Calculated properties

At the optB86b-vdW level, AgCdHfZr (P4mm) shows a conventional cell volume (Z = 1) of 82.18 Å³. At the PET-MAD-S 1.6 (machine-learned potential) level, Se2Sn3Te (C2/c) shows a conventional cell volume of 700.6 Å³, a number of formula units Z of 4 and a volume per atom of 29.19 Å³. According to revTPSS, CsCl-type RhSc has a conventional cell volume (2 atoms) of 32.64 Å³. According to LDA, Ga2MnNi3 (P-3m1) has a conventional cell volume (6 atoms) of 67.92 Å³. At the HSE06+D3 level, LiH4PCO3 (P2_1/c) shows a conventional cell volume of 385.5 Å³ and a number of atoms in the cell of 40. According to r2SCAN, CoO7P2Zn (P1) has a conventional cell volume of 119.3 Å³ and a number of atoms in the cell of 11. According to r²SCAN+rVV10, niobium trisulfide (P2_1/m) has a conventional cell volume (8 atoms) of 148.7 Å³. At the r²SCAN+D3(BJ) level, Hf2TiSe4Te2 (C2/m) shows a conventional cell volume (18 atoms) of 472.4 Å³ and a volume per atom of 26.24 Å³. According to PET-MAD-S 1.6 (machine-learned potential), Cu2HgSnTe4 (Fmm2) has a conventional cell volume (32 atoms) of 973.2 Å³ and a volume per atom of 30.41 Å³. At the PBEsol level, Sc5Te (P4/mmm) shows a conventional cell volume of 137.9 Å³ and a number of formula units Z of 1. At the PET-MAD-S 1.6 (machine-learned potential) level, AlAs3In3P (R3m) shows a conventional cell volume (hexagonal axes) of 631.0 Å³ and a number of formula units Z of 3. According to rev-vdW-DF2, H2HfSe2 (C2/m) has a conventional cell volume (Z = 2) of 213.7 Å³. According to r2SCAN, Ge6LaOs4 (I-42m) has a conventional cell volume (22 atoms) of 397.1 Å³. At the rev-vdW-DF2 level, CHfSiSn (R3m) shows a conventional cell volume (hexagonal axes) of 212.4 Å³ and a number of atoms in the cell of 12. At the PET-MAD-S 1.6 (machine-learned potential) level, MgZn2-type Al2Hf shows a conventional cell volume (12 atoms) of 203.6 Å³ and a volume per atom of 16.96 Å³. At the r²SCAN+U level, O9Sc4V2 (P-3c1) shows a conventional cell volume (Z = 2) of 335.7 Å³. According to r²SCAN+SOC, BaPtSn3 (I4mm) has a conventional cell volume (10 atoms) of 270.7 Å³. According to MACE-MPA-0 (machine-learned potential), GdPd3B (Pm-3m) has a conventional cell volume of 81.23 Å³ and a number of formula units Z of 1. At the PBEsol0 level, ZnTe (P42/mnm) shows a conventional cell volume (8 atoms) of 235.0 Å³. At the r²SCAN+rVV10 level, Au2CdI4 (I-4) shows a conventional cell volume (14 atoms) of 492.9 Å³. At the PET-OMAD-S (machine-learned potential) level, B3BaLiN6Sr3 (R-3m) shows a conventional cell volume (hexagonal axes, Z = 3) of 626.6 Å³ and a volume per atom of 14.92 Å³. At the HSE06 level, AlMgSbTe (Pna2_1) shows a conventional cell volume of 507.5 Å³ and a number of formula units Z of 4. At the r²SCAN+rVV10 level, CuS3Sb (Cc) shows a conventional cell volume (20 atoms) of 451.4 Å³. According to TM, PdSi2 (I4/mcm) has a conventional cell volume (12 atoms) of 174.7 Å³.